DFT results

Cs₃Bi (tricesium bismuthide) in Fm3̄m, cubic was studied in SevenNet-l3i5 (machine-learned potential), where its cell volume V equals 850.1 Å³, its number of formula units Z equals 4 and its volume per atom equals 53.13 Å³. HfTi2Nb2N5 in R3m was studied in PBE, where its unit-cell volume (hexagonal axes, Z = 3) equals 315.2 Å³. Within r2SCAN+D3(BJ), La₂WN₄ in Fddd, orthorhombic is found to have a volume of the conventional unit cell of 944.8 Å³ and a number of formula units Z of 8. zinc-blende AlAs in F-43m was studied in GFN1-xTB (tight binding), where its unit-cell volume equals 173.6 Å³ and its number of atoms in the cell equals 8. YSc₂InN₄ in R3m, rhombohedral was studied in PET-MAD-S 1.6 (machine-learned potential), where its unit cell volume (hexagonal axes) equals 297.9 Å³ and its number of formula units Z equals 3. Within LDA, ordered In₀.₂Al₀.₆Ga₀.₂Sb in Pm, monoclinic is found to have a volume of the unit cell of 585.6 Å³ and a number of atoms in the cell of 20. Within r2SCAN, KHgF₃ in Pm3̄m, cubic is found to have a unit cell volume (5 atoms) of 92.25 Å³. NiAgIn₄ in P4/mmm, tetragonal was studied in HSE06, where its volume of the unit cell equals 130.8 Å³, its number of formula units Z equals 1 and its volume per atom equals 21.80 Å³. Within AM05, AuAg₅ in P6̄2m, hexagonal is found to have a cell volume of 100.2 Å³ and a number of formula units Z of 1. PbNbNO₂ in P4/mmm, tetragonal was studied in MACE-MPA-0 (machine-learned potential), where its cell volume V (Z = 1) equals 69.72 Å³. Within PBEsol, InS (indium(II) sulfide) in Fm3̄m, cubic is found to have a unit-cell volume (8 atoms) of 174.3 Å³. MgZn₃S₄ in P4̄3m, cubic was studied in r2SCAN+rVV10, where its unit cell volume equals 160.7 Å³ and its number of formula units Z equals 1. Within r2SCAN, K₄InO₃ in P1̄, triclinic is found to have a cell volume V of 342.4 Å³, a number of atoms in the cell of 16 and a volume per atom of 21.40 Å³. Within PBEsol, In₂GaP₂Sb in I4̄m2, tetragonal is found to have a unit cell volume of 314.9 Å³ and a number of formula units Z of 2. Y₂ZnS in Cmcm, orthorhombic was studied in r2SCAN, where its unit-cell volume (Z = 4) equals 357.8 Å³. Pb2Mn2CrO9 in P-1 was studied in r2SCAN+U, where its unit-cell volume (Z = 2) equals 367.4 Å³ and its volume per atom equals 13.12 Å³. Within r2SCAN+rVV10, Zr₆TaIn₃C₆Bi₂ in P2/m, monoclinic is found to have a volume of the conventional unit cell of 635.8 Å³ and a number of formula units Z of 2. ordered Hg₀.₅Zn₀.₅S₀.₅Se₀.₅ in P3m1, trigonal was studied in Stillinger-Weber (force field), where its conventional cell volume equals 287.0 Å³ and its number of atoms in the cell equals 12. Within PBE, MgO (magnesium monoxide) is found to have a unit cell volume of 78.51 Å³ and a number of formula units Z of 4. Within LDA, xenotime YPO4 in I41/amd is found to have a cell volume V of 276.8 Å³, a number of atoms in the cell of 24 and a volume per atom of 11.54 Å³. Within PET-MAD-S 1.6+D3(BJ) (machine-learned potential), SiSeS in Ima2 is found to have a cell volume V (Z = 4) of 316.6 Å³. Within PBE, ordered Si₁.₅Ge₀.₅C in Pm, monoclinic is found to have a unit cell volume (12 atoms) of 165.8 Å³. Within r2SCAN, FeGa3 in P42/mnm is found to have a volume of the unit cell of 248.5 Å³, a number of atoms in the cell of 16 and a volume per atom of 15.53 Å³. Within PBEsol, InBN2 in P-4m2 is found to have a unit cell volume (Z = 1) of 39.63 Å³ and a volume per atom of 9.907 Å³.